Simulation summary

1. IrSi2 in Pbca, #61: r²SCAN unit cell volume (48 atoms) 719.5 Å³
2. Nb6C3N in R3, #146: r²SCAN volume of the conventional unit cell (hexagonal axes, 30 atoms) 385.8 Å³, volume per atom 12.86 Å³
3. InN in P42/mnm, #136: PET-MAD-S 1.6+D3(BJ) (machine-learned potential) unit cell volume (Z = 4) 128.5 Å³, volume per atom 16.07 Å³
4. TlICl6 in R-3m, #166: PBEsol conventional cell volume (hexagonal axes) 765.6 Å³, number of formula units Z 3, volume per atom 31.90 Å³
5. B3PAsSb in P3m1, #156: PET-MAD-S 1.6 (machine-learned potential) unit cell volume 86.39 Å³, number of formula units Z 1
6. KCd2InSe4 in I-42m: PBEsol volume of the unit cell 491.1 Å³, number of atoms in the cell 16
7. Ir2Co8NiRh in C2, #5: PET-OMat-S (machine-learned potential) cell volume 285.8 Å³, number of atoms in the cell 24, volume per atom 11.91 Å³
8. CoNi2B in Pnma, #62: r²SCAN cell volume 147.8 Å³, number of formula units Z 4
9. Zr2PdSi2 in Immm: SevenNet-0 (machine-learned potential) cell volume (Z = 2) 171.7 Å³
10. Na4GaI2Cl3 in Cm, #8: PET-MAD-S 1.6 (machine-learned potential) unit-cell volume 548.3 Å³, number of formula units Z 2
11. rock-salt ScAs: rev-vdW-DF2 volume of the unit cell 162.3 Å³, number of formula units Z 4
12. Sr2YbCu2O4Cl2 in I4/mmm, #139: r²SCAN+U unit cell volume (Z = 2) 340.3 Å³
13. HfGaAl in Pmma, #51: r²SCAN unit cell volume (6 atoms) 103.1 Å³, volume per atom 17.19 Å³
14. FePt3Pd12 in P4/mmm: EAM (force field) conventional cell volume 231.6 Å³, number of atoms in the cell 16
15. CuIr2Te4 in Fd-3m, #227: r²SCAN unit-cell volume (Z = 8) 1354 Å³
16. Yb2MgIrO6 in R-3, #148: r²SCAN unit cell volume (hexagonal axes) 347.4 Å³, number of formula units Z 3, volume per atom 11.58 Å³
17. TaTi3Co12 in Immm, #71: EAM (force field) unit cell volume 402.2 Å³, number of atoms in the cell 32, volume per atom 12.57 Å³
18. IrAl5Cu in P-6m2, #187: PET-OMAD-S (machine-learned potential) cell volume V 208.0 Å³, number of formula units Z 2, volume per atom 14.85 Å³
19. CaMn2P2 in I4/mmm, #139: MACE-MPA-0 (machine-learned potential) unit-cell volume (Z = 2) 148.4 Å³
20. In4AuAs5 in Imm2, #44: BEEF-vdW unit cell volume (Z = 2) 589.4 Å³
21. Li3LaO3 in P21/m, #11: r²SCAN unit cell volume 166.2 Å³, number of atoms in the cell 14
22. HfTi3MoIr3 in C2/c, #15: r²SCAN cell volume V 499.5 Å³, number of atoms in the cell 32
23. ZrHf7Si8 in Pmmm, #47: PBEsol cell volume V 272.8 Å³, number of formula units Z 1, volume per atom 17.05 Å³
24. Ta5MoN6 in P-62m, #189: PBEsol conventional cell volume (Z = 1) 126.1 Å³
25. In6S7 in P21/m: SCAN volume of the unit cell 605.0 Å³, number of formula units Z 2
26. FeO in P-1, #2: r²SCAN+U volume of the unit cell 797.9 Å³, number of formula units Z 39, volume per atom 10.23 Å³
27. InAlSb2 in R3m: PET-OMat-S (machine-learned potential) unit cell volume (hexagonal axes) 399.1 Å³, number of atoms in the cell 12
28. ZrTi5 in P-62m: EAM (force field) unit cell volume (6 atoms) 111.5 Å³
29. La3ZnGaGe4 in Cm: r²SCAN unit cell volume 420.8 Å³, number of atoms in the cell 18
30. B2 TiCo: PET-OMat-S (machine-learned potential) unit-cell volume 26.52 Å³, number of formula units Z 1, volume per atom 13.26 Å³
31. Eu2BrCl3 in Pmn21, #31: PBE unit-cell volume 322.3 Å³, number of formula units Z 2, volume per atom 26.86 Å³
32. Mn4GaAl in Cmmm, #65: HSEsol volume of the unit cell (12 atoms) 131.5 Å³